Computed values

When HfVF6 (Fm-3m) is calculated with r²SCAN+U, the cell volume V is 539.8 Å³, the number of formula units Z is 4 and the volume per atom is 16.87 Å³. When hafnium silicate (R-3m) is calculated with LAK, the volume of the conventional unit cell (hexagonal axes) is 169.3 Å³, the number of atoms in the cell is 18 and the volume per atom is 9.406 Å³. When Heusler Co2MnGa (Fm-3m) is calculated with PBEsol, the cell volume (16 atoms) is 180.9 Å³ and the volume per atom is 11.31 Å³. We ran PBEsol on ScZnRhO4 (Imma) and found that its cell volume V (Z = 4) is 312.7 Å³. When CsRb7As2I2 (Pm) is calculated with PBEsol, the unit cell volume is 613.7 Å³, the number of formula units Z is 1 and the volume per atom is 51.14 Å³. We ran PBE on CoZn (P-6m2) and found that its cell volume V is 24.50 Å³ and its number of atoms in the cell is 2. When rock-salt YN (Fm-3m) is calculated with BEEF-vdW, the volume of the unit cell is 118.6 Å³ and the number of formula units Z is 4. When Zr6Si2BC (C2/m) is calculated with r²SCAN, the conventional cell volume is 353.6 Å³, the number of atoms in the cell is 20 and the volume per atom is 17.68 Å³. We ran r²SCAN on Zr6MnTe2 (P-62m) and found that its cell volume V (9 atoms) is 194.6 Å³. When CaMg2NP (P4/mmm) is calculated with PET-OMat-S+D3(BJ) (machine-learned potential), the unit cell volume (5 atoms) is 80.82 Å³. When PbZnSiSe4 (I-4) is calculated with PBEsol, the conventional cell volume is 394.2 Å³ and the number of formula units Z is 2. We ran r²SCAN on ScPb3 (Pm-3m) and found that its volume of the conventional unit cell is 109.4 Å³, its number of formula units Z is 1 and its volume per atom is 27.34 Å³. We ran r²SCAN on Sc3O4 (P-1) and found that its volume of the unit cell is 362.0 Å³ and its number of atoms in the cell is 28. We ran r²SCAN+rVV10 on KBiSe2 (R-3m) and found that its unit cell volume (hexagonal axes) is 359.8 Å³, its number of formula units Z is 3 and its volume per atom is 29.98 Å³. When Ga3As2Sb (Imm2) is calculated with PBEsol+D3, the cell volume is 295.3 Å³ and the number of formula units Z is 2. We ran LDA on TiTe3 (P21/m) and found that its conventional cell volume (Z = 2) is 202.4 Å³ and its volume per atom is 25.30 Å³.